Simulation summary

1. Ba2PtAu3 in #25: r²SCAN colour CIELAB (L*) 68, colour CIELAB (a*) 1, colour CIELAB (b*) -2, colour CIELAB (C*) 2
2. Rb3CoRh2S6 in #12: HSE computed least direct gap 2.42 eV, computed band gap with spin-orbit coupling 2.33 eV
3. AgScP2O7 in C2: r²SCAN shear modulus 48.5 GPa, Young's modulus 130 GPa, Poisson ratio 0.34, density 4.08 g/cm³, hydrostatic bulk modulus 131 GPa, universal anisotropy index 1.6
4. SnSi5C6 in P3m1: r²SCAN+D3(BJ) lowest optical phonon at the zone centre (negative if imaginary) 96.76 cm⁻¹, mean electronic relative permittivity 7.008, long-wavelength refractive index (mean over directions) 2.647, birefringence (extraordinary less ordinary index) 0.076
5. ZrWMo in Imma: r²SCAN electrons per atom (filled shells, Zr 4d) 2.9, band centre from the Fermi level (filled shells, Zr 4d) -1.70 eV, electrons per atom (filled shells, W 5d) 4.9, band centre from the Fermi level (filled shells, W 5d) -2.27 eV, electrons per atom (filled shells, Mo 4d) 5.3, band centre from the Fermi level (filled shells, Mo 4d) -2.28 eV
6. FeSi-type RuGe: RPBE formation energy -0.24 eV per atom
7. MgCuAl2 in Cmcm: r²SCAN interband ε2 (0.5 eV) 29, interband ε2 (0.75 eV) 35, interband ε2 (1 eV) 39, interband ε2 (1.25 eV) 26, interband ε2 (1.5 eV) 30, interband ε2 (2 eV) 31
8. HfTa2N in #139: r²SCAN density 14.92 g/cm³, energy above competing phases 46 meV/atom, cohesive energy 7.68 eV/atom, states at Fermi level 0.40 per eV per atom
9. RbCdZrF7 in #63, electrons: r²SCAN + SOC Seebeck coefficient at 600 K (doping 1e+18 per cm³) -523 μV/K, Seebeck coefficient at 600 K (doping 1e+19 per cm³) -326 μV/K, Seebeck coefficient at 600 K (doping 1e+20 per cm³) -146 μV/K
10. MgZn2TeO6 in C2/c: r²SCAN mean on site force constant (Mg) 167 N/m, mean on site force constant (Zn) 191 N/m, mean on site force constant (Te) 738 N/m, mean on site force constant (O) 240 N/m
11. CeCoAl4 in #51: GGA-PBEsol shear modulus 69 GPa, Young's modulus 167 GPa
12. Pr2SiO4(CN2) in #2: r²SCAN+rVV10 formation energy -2.59 eV per atom
13. Sb2Se3 (antimony(III) selenide) in #167: r²SCAN+rVV10 mean Bader charge (Sb) 1.06 e, mean Bader charge (Se) -0.70 e
14. Cu3SbSe4 in #121: r²SCAN phonon-limited resistivity at 300 K 75.0 μΩ cm
15. Ti4SiC2Sb in P-6m2: r²SCAN shear modulus 96.7 GPa, Young's modulus 241 GPa, Poisson ratio 0.25, density 5.46 g/cm³, hydrostatic bulk modulus 158 GPa, universal anisotropy index 0.15
16. AlGa2AsO7 in Cm, on the lattice of AlGa2PO7: HSE computed smallest direct gap 5.457 eV